First-principles data

1L-platinum ditelluride/1L-hafnium diselenide by r2SCAN+rVV10 with HSE06 band edges (remark: unreliable, as it has next to no gap; this method failed a lab check: barrier for holes) => valence band offset Ev(HfSe2) − Ev(PtTe2) -1.187 eV
KY(CN2)2 (Pbcn) by DFT (r2SCAN) => principal EFG component Vzz at the C site -4.06 ×10²¹ V/m², asymmetry parameter η of the C EFG tensor 0.04
LaInGa2O6 (P-31m) by DFT (r2SCAN) => E_form -2.20 eV per atom
Mg2SeCl2 (P-3m1) by r2SCAN+D3(BJ) => effective mass of electrons 0.45 m_e